Simulation summary

## KCdCO3F in P-6m2
PBEsol+D3(BJ) results
enthalpy of formation: -1.86 eV atom⁻¹

## HfAg in P4/nmm
r²SCAN+D4 results
a-axis length: 3.415 angstrom
c-axis lattice parameter: 6.576 angstrom

## PtAg3 in Pm-3m
HSE results
vL (polycrystal): 3.714 km/s
polycrystalline shear wave velocity: 1.761 km/s
θD^el: 230.2 K

## GaAlAs2 in P3m1, (0001) biaxial strain, ε = +1%
PBEsol on HSE06 bands + spin-orbit coupling results
orientation-averaged electron mobility at 300 K: 3666 cm²/Vs
electron mobility μn (avg. in strained plane, T = 300 K): 4255 cm²/Vs
electron mobility perpendicular to the strained plane at 300 K: 2486 cm²/Vs
orientation-averaged mobility of holes at 300 K: 285.3 cm²/Vs
⟨μh⟩ in the strained plane (300 K): 338.9 cm²/Vs